First-principles data

[DFT-r2SCAN] Al2AsSb (P-4m2): unit cell volume (4 atoms) = 104.2 Å³
[DFT-HSE06] Ga3AlSbAs3 (Pmm2): unit cell volume = 195.4 Å³, number of formula units Z = 1
[DFT-r2SCAN] Ga4GeSb2Se (I-4): unit cell volume (16 atoms) = 419.8 Å³
[PET-OMAD-S (machine-learned potential)] Ca4Ag4Bi3Sb (I4mm): unit cell volume = 614.7 Å³, number of formula units Z = 2, volume per atom = 25.61 Å³
[DFT-r2SCAN] Fe4Na3O8 (P1): unit cell volume = 214.7 Å³, number of atoms in the cell = 15
[DFT-PBEsol] NbSbSi (P4/nmm): unit cell volume = 107.3 Å³, number of atoms in the cell = 6
[r2SCAN+SOC] LuInSe2 (Cm): unit cell volume (Z = 2) = 220.4 Å³
[r2SCAN+rVV10] I6KRb3Tl2 (C2/m): unit cell volume = 1092 Å³, number of formula units Z = 2